Calculated properties

| Crystal | Symmetry | Method | Average H<sub>2</sub> desorption energy for complete release [eV per molecule] | Total releasable H<sub>2</sub> content by weight [%] |
|---|---|---|---|---|
| LiBH<sub>3</sub> | No. 12 | DFT-r2SCAN | 0.96 | 14.56 |